Within MACE-MPA-0 (machine-learned potential), LaCuGe (P-6m2, no. 187) is found to have a cell volume of 67.60 Å³ and a number of formula units Z of 1.

MoNb2AlC2 (P3m1) was studied in r²SCAN, where its cell volume equals 157.0 Å³ and its number of atoms in the cell equals 12.

Y3Ir2Ag (P4/mmm, no. 123) was studied in r²SCAN, where its cell volume (6 atoms) equals 127.4 Å³ and its volume per atom equals 21.24 Å³.

InGaAsSb (Pmm2, no. 25) was studied in GGA-PBE, where its cell volume equals 119.4 Å³, its number of formula units Z equals 1 and its volume per atom equals 29.84 Å³.

Ca2RuCoSn4 (Amm2) was studied in MACE-MPA-0 (machine-learned potential), where its cell volume equals 350.5 Å³ and its number of formula units Z equals 2.

Within r²SCAN, Na3GaRh2O6 (C2/m) is found to have a cell volume of 253.7 Å³, a number of atoms in the cell of 24 and a volume per atom of 10.57 Å³.

NbCu7 (Fm-3m, no. 225) was studied in r²SCAN, where its cell volume (32 atoms) equals 405.1 Å³ and its volume per atom equals 12.66 Å³.

B2 ruthenium aluminide (Pm-3m, no. 221) was studied in MACE-MPA-0 (machine-learned potential), where its cell volume equals 27.25 Å³, its number of formula units Z equals 1 and its volume per atom equals 13.63 Å³.

Er5Pd2Au (Pnma) was studied in r²SCAN, where its cell volume equals 777.6 Å³ and its number of atoms in the cell equals 32.

SnCO4 (Cc, no. 9) was studied in PET-MAD-S 1.6+D3(BJ) (machine-learned potential), where its cell volume (Z = 4) equals 283.1 Å³.

Ti2C (Fd-3m) was studied in PET-OMat-S (machine-learned potential), where its cell volume (Z = 16) equals 644.5 Å³.

Within r2SCAN+rVV10, RhSBr (C2/m) is found to have a cell volume (12 atoms) of 254.4 Å³.

Sr2SbNbO6 (Pmm2, no. 25) was studied in r²SCAN, where its cell volume (10 atoms) equals 169.3 Å³ and its volume per atom equals 16.93 Å³.

Within PET-OMat-S+D3(BJ) (machine-learned potential), NaCl-type barium telluride is found to have a cell volume of 342.3 Å³ and a number of formula units Z of 4.

C10H17N3O6 (P-1, no. 2) was studied in r2SCAN+rVV10, where its cell volume (Z = 2) equals 631.4 Å³.

Within r²SCAN, Ba4Mg3Li (P4/mmm, no. 123) is found to have a cell volume (Z = 1) of 340.7 Å³.